Calculated properties

At the PBEsol level, TiTaAg2 (space group P-6m2) (in the unit cell of TiTaCu2) (remark: doubtful) shows a mean Fermi velocity ⟨v$_F$⟩ of 2.950 10⁵ m/s.